{"formula": "Hg3Cd3Se5Te", "sg": "P3m1", "xc": "DFT (r2SCAN)", "volume of the unit cell [Å³]": 362.0, "number of formula units Z": 1}
{"formula": "PtRh", "sg": "Pm-3m", "xc": "HSE12", "volume of the unit cell (Z = 1) [Å³]": 29.06}
{"formula": "Al2PS", "sg": "P4/mmm", "xc": "DFT (r2SCAN)", "unit cell volume (Z = 1) [Å³]": 65.72}
{"formula": "Rh8Ti", "sg": "I4/mmm", "xc": "DFT (r2SCAN)", "unit cell volume (18 atoms) [Å³]": 249.5}